First-principles data

Sc3In2N5 in C2/m | PET-OMAD-S (machine-learned potential) | unit cell volume 234.1 Å³ | number of formula units Z 2
RbLuSe2 in R-3m | PBE | unit cell volume (hexagonal axes, Z = 3) 359.5 Å³
Cs3Rb3H3BrCl2 in Cm | AM05 | cell volume V 878.3 Å³ | number of atoms in the cell 24
Cd3InPAs2 in P-6m2 | RPBE | cell volume V (7 atoms) 190.2 Å³